Simulation summary

[r²SCAN0] orthorhombic SnMg7Ca24O32 (Fmmm): unit cell volume = 3274 Å³, number of formula units Z = 4
[HSE06] Mn2CoGa (F-43m) (remark: doubtful: the run may have ended in a false, metastable or unconverged electronic or spin state): volume of the unit cell (16 atoms) = 238.5 Å³, volume per atom = 14.91 Å³
[r²SCAN] monoclinic Ru3ErBa4O12 (C2/m): volume of the conventional unit cell (Z = 2) = 576.8 Å³, volume per atom = 14.42 Å³
[GFN1-xTB (tight binding)] orthorhombic Ru3TiO8 (Immm): conventional cell volume = 246.1 Å³, number of atoms in the cell = 24
[r²SCAN+rVV10] orthorhombic BiOS (Cmce): volume of the conventional unit cell (24 atoms) = 434.6 Å³
[r²SCAN] CrRh (P63/mmc): volume of the conventional unit cell = 54.68 Å³, number of formula units Z = 2
[PET-OMAD-S (machine-learned potential)] Be3CdCu3S7 (R3m): unit-cell volume (hexagonal axes) = 695.9 Å³, number of atoms in the cell = 42
[r²SCAN] LaRh2B2N (I4/mmm): conventional cell volume = 151.0 Å³, number of atoms in the cell = 12
[SevenNet-0 (machine-learned potential)] LaMnPdSb2 (P4/nmm): cell volume = 235.3 Å³, number of formula units Z = 2
[r²SCAN+rVV10] Na2AgGdBr6 (C2): unit cell volume (20 atoms) = 591.6 Å³
[r²SCAN+rVV10] C8H13NO6 (P21): volume of the unit cell = 434.0 Å³, number of formula units Z = 2
[r²SCAN-L] orthorhombic iridium monosilicide: unit cell volume (Z = 4) = 115.2 Å³